DFT results

compound	symmetry	system	method	result
Li2AgPb	F-43m	-	PBEsol + spin-orbit coupling	superconducting gap parameter Δ 0.067 meV; λL 42 nm; coherence length 1900 nm; Sommerfeld constant γ including the electron-phonon factor (1 + λ) 3.8 mJ/(K² mol of formula units); DOS at EF summed over both spin channels 0.27 per eV per atom; ωp 5.7 eV
NbVMo4	P4/mmm	-	DFT (r2SCAN)	calculated energy gap 0.00 eV
La3ONTe2	Pnma	-	r2SCAN+rVV10	electron effective mass me* along the b direction 0.33 m₀; electron effective mass along the a axis 9.2 m₀; electron mass parallel to the c-axis 19 m₀
C15H15F3N2O2S	P-1	-	r2SCAN+rVV10	average Bader charge of C 0.36 e; average Bader charge of H 0.12 e; average Bader charge of O -1.20 e; average Bader charge of N -1.30 e; average Bader charge of S -0.06 e; average Bader charge of F -0.68 e
ZnIn2SnO6	R3	-	DFT (r2SCAN)	average phonon frequency of the Zn atoms 162 cm-1; average phonon frequency of the In atoms 174 cm-1; average phonon frequency of the Sn atoms 211 cm-1; average phonon frequency of the O atoms 436 cm-1
ScRuP	Pnma	-	DFT (r2SCAN)	minimum Ru–P interatomic distance 2.39 Å; minimum Sc–P interatomic distance 2.72 Å
Zr2C	C2/m	-	DFT (r2SCAN)	DOS within ~0.4 eV of EF 0.560 states/eV per atom; largest normal-mode wavenumber at the simulation cell's Brillouin-zone center 570.5 cm-1
NiPdGaF6	C2/c	-	r2SCAN+U	pressure coefficient of the band gap dE_g/dP -23.6 meV/GPa; calculated change in band gap per unit volumetric strain 1.13 eV; calculated hydrostatic deformation potential of the lowest direct gap (dE/d ln V) 0.94 eV; fractional change in magnetic moment per fractional change in volume 0.06; bulk modulus under hydrostatic loading 48.1 GPa
Sc6Cu5Au	Cmmm	-	DFT (r2SCAN)	orbital-resolved DOS at EF for Sc 3d (eV⁻¹ per Sc atom) 0.76; orbital-resolved DOS at EF for Cu 3d (eV⁻¹ per Cu atom) 0.11; orbital-resolved DOS at EF for Au 5d (eV⁻¹ per Au atom) 0.070
Li4TaO5	I4/m	-	hybrid DFT (HSE06)	maximum absolute site-projected moment within O spheres 0.25 μ_B
La6BiAs2Se3	C2/m	-	r2SCAN+rVV10	Fermi-level density of states g(EF) in the presence of SOC 0.40 per eV per atom
ordered Ge0.5Si2.5C	Pmm2	uniaxial [100] strain of +2.4%	DFT-PBEsol	calculated energy gap 0.00 eV
Pb6(BP4O16)(PO4)	P-4	-	DFT (r2SCAN)	V/N 14.7 A^3/atom
MoMn2GeN	P4/mmm	-	DFT (r2SCAN)	Drude plasma frequency 4.18 eV; Fermi velocity vF (rms) 3.89 ×10⁵ m/s; electrical resistivity times electron MFP 11.8 ×10⁻¹⁶ Ω m²; ωp,min 4.10 eV; maximum plasma frequency 4.32 eV; ρλ along the most favorable axis 11.2 ×10⁻¹⁶ Ω m²
Fe3CoPtNi3	Pmm2	-	PBEsol+DMFT	max. long-lived d moment (PM state) 2.504 μ_B; largest instantaneous d-shell magnetic moment 2.741 μ_B
Hf2NbPt	P4/mmm	-	DFT (r2SCAN)	worst-axis ρ0λ 14.8 ×10⁻¹⁶ Ω m²